RbPbNbO4 in P21/m
functional: r2SCAN+SOC
spin splitting of the valence band: 0.00 meV
spin-splitting parameter α of the valence band: 0.00 eV Å
magnitude of the conduction-band spin splitting: 0.00 meV
conduction-band spin-splitting coefficient α: 0.00 eV Å

Lu(TeO3)F in P21/m
functional: r2SCAN+SOC
spin splitting of the valence band: 0.00 meV
spin-splitting parameter α of the valence band: 0.00 eV Å
magnitude of the conduction-band spin splitting: 0.00 meV
conduction-band spin-splitting coefficient α: 0.00 eV Å

monoclinic C<sub>10</sub>H<sub>11</sub>MnO<sub>3</sub> in P2<sub>1</sub>/m
functional: r2SCAN+SOC
spin splitting of the valence band: 0.00 meV
spin-splitting parameter α of the valence band: 0.00 eV Å
magnitude of the conduction-band spin splitting: 0.00 meV
conduction-band spin-splitting coefficient α: 0.00 eV Å

orthorhombic Ca<sub>3</sub>Ti<sub>2</sub>O<sub>7</sub> in Pbcn
functional: r2SCAN+SOC
spin splitting of the valence band: 0.00 meV
spin-splitting parameter α of the valence band: 0.00 eV Å
magnitude of the conduction-band spin splitting: 0.00 meV
conduction-band spin-splitting coefficient α: 0.00 eV Å

Rb2S2O3·H2O in C2/m
functional: r2SCAN+SOC
spin splitting of the valence band: 0.00 meV
spin-splitting parameter α of the valence band: 0.00 eV Å
magnitude of the conduction-band spin splitting: 0.00 meV
conduction-band spin-splitting coefficient α: 0.00 eV Å

ordered Cs0.375Rb0.125K0.5Cl in R-3m
functional: r2SCAN+SOC
spin splitting of the valence band: 0.00 meV
spin-splitting parameter α of the valence band: 0.00 eV Å
magnitude of the conduction-band spin splitting: 0.00 meV
conduction-band spin-splitting coefficient α: 0.00 eV Å

monoclinic Tl<sub>3</sub>P<sub>11</sub> in Cm
functional: r2SCAN+SOC
spin splitting of the valence band: 16 meV
magnitude of the conduction-band spin splitting: 94 meV
conduction-band spin-splitting coefficient α: 0.71 eV Å

orthorhombic Rb<sub>2</sub>MgPo<sub>2</sub> in Ibam
functional: r2SCAN+SOC
spin splitting of the valence band: 0.00 meV
spin-splitting parameter α of the valence band: 0.00 eV Å
magnitude of the conduction-band spin splitting: 0.00 meV
conduction-band spin-splitting coefficient α: 0.00 eV Å

CuRhS2 in R-3m
functional: r2SCAN+SOC
spin splitting of the valence band: 0.00 meV
spin-splitting parameter α of the valence band: 0.00 eV Å
magnitude of the conduction-band spin splitting: 0.00 meV
conduction-band spin-splitting coefficient α: 0.00 eV Å

monoclinic Y(SH)S in P2<sub>1</sub>/m
functional: r2SCAN+SOC
spin splitting of the valence band: 0.00 meV
spin-splitting parameter α of the valence band: 0.00 eV Å
magnitude of the conduction-band spin splitting: 0.00 meV
conduction-band spin-splitting coefficient α: 0.00 eV Å

orthorhombic LiMo<sub>2</sub>O<sub>5</sub>(AsO<sub>4</sub>) in Pmmn
functional: r2SCAN+SOC
spin splitting of the valence band: 0.00 meV
spin-splitting parameter α of the valence band: 0.00 eV Å
magnitude of the conduction-band spin splitting: 0.00 meV
conduction-band spin-splitting coefficient α: 0.00 eV Å

orthorhombic HfNF in Pmmn
functional: r2SCAN+SOC
spin splitting of the valence band: 0.00 meV
spin-splitting parameter α of the valence band: 0.00 eV Å
magnitude of the conduction-band spin splitting: 0.00 meV
conduction-band spin-splitting coefficient α: 0.00 eV Å

InGaF4 in C2/c
functional: r2SCAN+SOC
spin splitting of the valence band: 0.00 meV
spin-splitting parameter α of the valence band: 0.00 eV Å
magnitude of the conduction-band spin splitting: 0.00 meV
conduction-band spin-splitting coefficient α: 0.00 eV Å

monoclinic C<sub>3</sub>H<sub>14</sub>Cl<sub>5</sub>N in Cc
functional: r2SCAN+SOC
spin splitting of the valence band: 12 meV
spin-splitting parameter α of the valence band: 0.15 eV Å
magnitude of the conduction-band spin splitting: 0.00 meV

monoclinic K<sub>6</sub>Br<sub>5</sub>F in C2/m
functional: r2SCAN+SOC
spin splitting of the valence band: 0.00 meV
spin-splitting parameter α of the valence band: 0.00 eV Å
magnitude of the conduction-band spin splitting: 0.00 meV
conduction-band spin-splitting coefficient α: 0.00 eV Å

orthorhombic Rb<sub>2</sub>GaB<sub>5</sub>O<sub>10</sub>·4H<sub>2</sub>O in C222<sub>1</sub>
functional: r2SCAN+SOC
spin splitting of the valence band: 0.00 meV
magnitude of the conduction-band spin splitting: 0.00 meV

monoclinic Sn<sub>2</sub>(PO<sub>4</sub>)<sub>2</sub>(SO<sub>4</sub>) in Cc
functional: r2SCAN+SOC
spin splitting of the valence band: 0.00 meV
magnitude of the conduction-band spin splitting: 0.00 meV

cubic Na<sub>3</sub>AuO in Pm-3m
functional: r2SCAN+SOC
spin splitting of the valence band: 0.00 meV
spin-splitting parameter α of the valence band: 0.00 eV Å
magnitude of the conduction-band spin splitting: 0.00 meV
conduction-band spin-splitting coefficient α: 0.00 eV Å

monoclinic CaPdO<sub>3</sub> in P2<sub>1</sub>/m
functional: r2SCAN+SOC
spin splitting of the valence band: 0.00 meV
spin-splitting parameter α of the valence band: 0.00 eV Å
magnitude of the conduction-band spin splitting: 0.00 meV
conduction-band spin-splitting coefficient α: 0.00 eV Å

monoclinic RaTeO<sub>3</sub> in P2<sub>1</sub>/m
functional: r2SCAN+SOC
spin splitting of the valence band: 0.00 meV
spin-splitting parameter α of the valence band: 0.00 eV Å
magnitude of the conduction-band spin splitting: 0.00 meV
conduction-band spin-splitting coefficient α: 0.00 eV Å

orthorhombic RaSrAl<sub>4</sub>O<sub>8</sub> in Imm2
functional: r2SCAN+SOC
spin splitting of the valence band: 1 meV
magnitude of the conduction-band spin splitting: 0.00 meV

monoclinic CsB<sub>7</sub>O<sub>10</sub>(OH)<sub>2</sub> in C2/c
functional: r2SCAN+SOC
spin splitting of the valence band: 0.00 meV
spin-splitting parameter α of the valence band: 0.00 eV Å
magnitude of the conduction-band spin splitting: 0.00 meV
conduction-band spin-splitting coefficient α: 0.00 eV Å

K3YBi2Te6 in C2/m
functional: r2SCAN+SOC
spin splitting of the valence band: 0.00 meV
spin-splitting parameter α of the valence band: 0.00 eV Å
magnitude of the conduction-band spin splitting: 0.00 meV
conduction-band spin-splitting coefficient α: 0.00 eV Å

monoclinic Ca<sub>4</sub>PBr<sub>5</sub> in C2/m
functional: r2SCAN+SOC
spin splitting of the valence band: 0.00 meV
spin-splitting parameter α of the valence band: 0.00 eV Å
magnitude of the conduction-band spin splitting: 0.00 meV
conduction-band spin-splitting coefficient α: 0.00 eV Å

orthorhombic Mo<sub>2</sub>O<sub>4</sub>(P<sub>2</sub>O<sub>7</sub>) in Pnma
functional: r2SCAN+SOC
spin splitting of the valence band: 0.00 meV
spin-splitting parameter α of the valence band: 0.00 eV Å
magnitude of the conduction-band spin splitting: 0.00 meV
conduction-band spin-splitting coefficient α: 0.00 eV Å

monoclinic Ba<sub>2</sub>ZnSbP in P2<sub>1</sub>/m
functional: r2SCAN+SOC
spin splitting of the valence band: 0.00 meV
spin-splitting parameter α of the valence band: 0.00 eV Å
magnitude of the conduction-band spin splitting: 0.00 meV
conduction-band spin-splitting coefficient α: 0.00 eV Å

triclinic C<sub>4</sub>H<sub>8</sub>MgN<sub>2</sub>O<sub>8</sub>S in P-1
functional: r2SCAN+SOC
spin splitting of the valence band: 0.00 meV
spin-splitting parameter α of the valence band: 0.00 eV Å
magnitude of the conduction-band spin splitting: 0.00 meV
conduction-band spin-splitting coefficient α: 0.00 eV Å

rhombohedral Cs<sub>2</sub>KIn<sub>3</sub>F<sub>12</sub> in R-3m
functional: r2SCAN+SOC
spin splitting of the valence band: 0.00 meV
spin-splitting parameter α of the valence band: 0.00 eV Å
magnitude of the conduction-band spin splitting: 0.00 meV
conduction-band spin-splitting coefficient α: 0.00 eV Å

rhombohedral Rb<sub>3</sub>Tl<sub>3</sub>CdBr<sub>8</sub> in R-3m
functional: r2SCAN+SOC
spin splitting of the valence band: 0.00 meV
spin-splitting parameter α of the valence band: 0.00 eV Å
magnitude of the conduction-band spin splitting: 0.00 meV
conduction-band spin-splitting coefficient α: 0.00 eV Å

Ca2Al3O5(OH)3 in Cmce
functional: r2SCAN+SOC
spin splitting of the valence band: 0.00 meV
spin-splitting parameter α of the valence band: 0.00 eV Å
magnitude of the conduction-band spin splitting: 0.00 meV
conduction-band spin-splitting coefficient α: 0.00 eV Å

tetragonal LiTl<sub>2</sub>SbSe<sub>4</sub> in I-4
functional: r2SCAN+SOC
spin splitting of the valence band: 2 meV
magnitude of the conduction-band spin splitting: 42 meV

RaBeH4 in Ama2
functional: r2SCAN+SOC
spin splitting of the valence band: 1 meV
magnitude of the conduction-band spin splitting: 0.00 meV